Calculated properties

Task: estimate the r2SCAN meta-GGA result for hexagonal Cr4GaC2As (P-6m2).
Answer: N(EF) 0.39 per eV per atom

Q: What does r2SCAN meta-GGA give for the (100) surface of tetragonal Ag2AlBO4 (I-4) (O-terminated, with O beneath, from the bulk band edges)?
A: The surface electron affinity (EA) is 4.51 eV.

Q: What does HISS+SOC give for monoclinic InGaAl2P2Sb2 (Pm)?
A: The cell volume per atom is 25.4 Å³/atom.

Q: What does r2SCAN meta-GGA give for monoclinic Pd7Cu2Zn2 (C2/m)?
A: The bare conduction-electron plasma energy Ep is 3.75 eV, the lowest principal unscreened plasma frequency is 3.47 eV, the plasmonic FOM (−Re ε/Im ε) at 633 nm is 0.23, the solar absorptance at zero transmittance is 37 %, the visible light transmission (VLT) through a 10 nm film is 22 % and the hyperbolic bandwidth is 0.00 eV.